## wurtz-stannite GaCd2AgS4, carriers: holes, per-atom: 0.1
r²SCAN results
r2SCAN superconducting transition temperature at a doping of 0.1 holes per atom: 0.2 K
r2SCAN superconducting transition temperature from anisotropic theory with 0.1 holes per atom: 0.3 K
e-ph coupling parameter for 0.1 doped holes per atom using the r²SCAN functional: 0.39
r2SCAN ω_ln for hole doping of 0.1 per atom: 8.0 meV